First-principles data

compound & symmetry & functional & result \\
\hline
Ag₂CdNI & P4/mmm, #123 & DFT (PBE) & unit cell volume 102.1 Å³; number of atoms in the cell 5; volume per atom 20.42 Å³ \\
Mg₇Si₄O₁₄(OH)₂ & C2, #5 & revTPSS & unit cell volume (Z = 2) 545.8 Å³; volume per atom 9.410 Å³ \\
TcMn2B & Cmcm & r2SCAN meta-GGA & unit cell volume 176.5 Å³; number of atoms in the cell 16 \\
In₂Ga₃Sb₅ & C2, #5 & PBE+D3 & unit cell volume 643.8 Å³; number of formula units Z 2; volume per atom 32.19 Å³ \\
SrZnC₂N₄ & Cmcm, #63 & r2SCAN meta-GGA & unit cell volume (Z = 4) 457.8 Å³ \\
BaCu₂AsP & I4mm, #107 & PET-OMAD-S (machine-learned potential) & unit cell volume (10 atoms) 190.8 Å³ \\
Ba3SrCu2O4Se2 & I4mm & r2SCAN meta-GGA & unit cell volume (24 atoms) 469.3 Å³ \\
Mg2WSe5 & P1 & r²SCAN+rVV10 & unit cell volume 1759 Å³; number of atoms in the cell 80 \\
KTaWO₆ & R3m, #160 & r2SCAN meta-GGA & unit cell volume (hexagonal axes) 359.6 Å³; number of formula units Z 3 \\
Rh₁₀SnGe₅ & Pm, #6 & DFT (PBEsol) & unit cell volume 226.6 Å³; number of atoms in the cell 16; volume per atom 14.17 Å³ \\
Ca₃Ni₂Cu₂Si₄ & Immm, #71 & r2SCAN meta-GGA & unit cell volume (Z = 2) 387.0 Å³ \\
TiSn₃S₂Se₆ & P3m1, #156 & PBE+D3(BJ) & unit cell volume (Z = 1) 285.1 Å³ \\